{"formula": "Na2PdP", "sg": "Cmcm", "xc": "r²SCAN", "DOS at the Fermi level [per eV per atom]": 0.51}
{"formula": "YPd2AgGa2", "sg": "P-3m1", "xc": "r²SCAN", "DOS at the Fermi level [per eV per atom]": 0.42}
{"formula": "antiperovskite Fe3SnN", "xc": "r²SCAN", "DOS at the Fermi level [per eV per atom]": 0.58}
{"formula": "Zr2ZnGa", "sg": "P21/m", "xc": "r²SCAN", "DOS at the Fermi level [per eV per atom]": 0.79}
{"formula": "LaCu4Au8", "sg": "I4/mmm", "xc": "r²SCAN", "DOS at the Fermi level [per eV per atom]": 0.29}
{"formula": "HfZr5Si4", "sg": "P4/m", "xc": "r²SCAN", "DOS at the Fermi level [per eV per atom]": 0.72}
{"formula": "ZnGa4Sn", "sg": "P6/mmm", "xc": "r²SCAN", "DOS at the Fermi level [per eV per atom]": 0.42}
{"formula": "Ti2GaAl2", "sg": "P4/m", "xc": "r²SCAN", "DOS at the Fermi level [per eV per atom]": 0.55}